Computed values

## GeSi₉ [No. 82]
MACE-MPA-0 (machine-learned potential) results
volume of the unit cell: 414.1 Å³
number of formula units Z: 2